cubic Ba2FePtO6 (Fm-3m) ((110) plane strained biaxially by +1.6%, remaining dimensions unchanged) was studied in DFT-HSE06, where its computed band gap equals 0.0 eV.